crystal  space group  functional  result
AgCu2SbSe4  I-42m  HSE  highest vibration at Γ, without the longitudinal shift, in HSE06 240 cm⁻¹; strength of the strongest infrared line in HSE06 178 km/mol per formula unit; strength per volume of all the infrared lines in HSE06 3.33 km/mol per Å³; share of the strongest infrared line in the strength of all, in HSE06 27 %; frequency of the strongest infrared line in HSE06 232 cm⁻¹
Sr2MnGe2O7  P-421m  HSE  highest vibration at Γ, without the longitudinal shift, in HSE06 864 cm⁻¹; strength of the strongest infrared line in HSE06 1323 km/mol per formula unit; strength per volume of all the infrared lines in HSE06 32.30 km/mol per Å³; share of the strongest infrared line in the strength of all, in HSE06 22 %
P₄Se₃  Pnma  HSE06+D3  highest vibration at Γ, without the longitudinal shift, in HSE06 518 cm⁻¹; share of the strongest infrared line in the strength of all, in HSE06 28 %; strength of the strongest infrared line in HSE06 62 km/mol per formula unit; strength per volume of all the infrared lines in HSE06 1.28 km/mol per Å³